Within PBEsol, silver copper oxide (AgCu$_{3}$O$_{2}$) (space group Cmce) is found to have a conventional cell volume (24 atoms) of 332.1 Å³.
strontium iron oxide (SrFeO$_{2}$) (space group P4/mmm) was studied in PBEsol, where its volume of the unit cell (4 atoms) equals 51.51 Å³.
Within r2SCAN+U, KSrCo2O4 (space group I-4) is found to have a conventional cell volume of 234.7 Å³ and a number of atoms in the cell of 16.
theta-CuAl2 (space group I4/mcm) was studied in r2SCAN, where its unit cell volume (Z = 4) equals 172.8 Å³.
AgSbF$_{4}$ (space group P4/mmm) was studied in r2SCAN, where its unit cell volume equals 86.95 Å³ and its number of atoms in the cell equals 6.
lanthanum manganese carbide (LaMnC) (space group P4/nmm) was studied in r2SCAN+rVV10, where its unit cell volume (6 atoms) equals 104.4 Å³ and its volume per atom equals 17.40 Å³.
Within HSE06, TaBO$_{4}$ (tantalum borate) (space group I4$_{1}$/amd) is found to have a unit cell volume (24 atoms) of 211.2 Å³.
Within r2SCAN, magnesium nickel carbide (MgNi$_{3}$C) (space group Pm-3m) is found to have a volume of the unit cell (5 atoms) of 54.15 Å³.
the Ba-Cu-Au compound Ba$_{2}$CuAu (space group P6$_{3}$/mmc) was studied in r2SCAN+D4, where its volume of the unit cell equals 302.1 Å³ and its number of formula units Z equals 2.
α-germanium selenide was studied in LDA, where its cell volume equals 169.9 Å³ and its number of formula units Z equals 4.
LiCaCo(OH)$_{6}$ (space group P1) was studied in r2SCAN+rVV10, where its unit-cell volume equals 117.6 Å³, its number of atoms in the cell equals 15 and its volume per atom equals 7.840 Å³.
CsHf$_{6}$Si$_{6}$Sb$_{4}$Te$_{2}$ (space group Cmcm) was studied in r2SCAN+rVV10, where its cell volume equals 1889 Å³ and its number of atoms in the cell equals 76.